Calculated properties

Q: What does r2SCAN give for Ag5Au3S4 (P1)?
A: The energy above the convex hull is 35 meV/atom, the atomization energy per atom is 3.14 eV/atom, the ρ is 7.69 g/cm^3 and the formation energy E_f calculated with spin–orbit coupling (SOC) is -0.101 eV/atom.

Q: What does r2SCAN give for KNaGeF6 (Pnma)?
A: The energy above the convex hull is 13 meV/atom, the atomization energy per atom is 4.18 eV/atom and the ρ is 3.22 g/cm^3.